Calculated properties

DFT (PBEsol) run on In₂BPAs₂ (No. 44) (remark: without LO-TO splitting) finished: highest-frequency Γ mode without LO–TO splitting = 548 cm^-1
HSE06 hybrid DFT run on LaRhAs (No. 109), -2.25% biaxial strain in (001), no Poisson relaxation (remark: without LO-TO splitting) finished: highest-frequency Γ mode without LO–TO splitting = 265 cm^-1
r2SCAN meta-GGA run on Ba₃MoO₆ (No. 14) (remark: without LO-TO splitting) finished: highest-frequency Γ mode without LO–TO splitting = 754 cm^-1
rev-vdW-DF2 run on RbLiSe (No. 129), +2.4% strain along [100], no Poisson relaxation (remark: without LO-TO splitting) finished: highest-frequency Γ mode without LO–TO splitting = 360 cm^-1